Computed values

Formula; Symmetry; Theory; Ce spin moment [μ_B]
CeRu4P12; Im-3; r²SCAN+D4; 0.68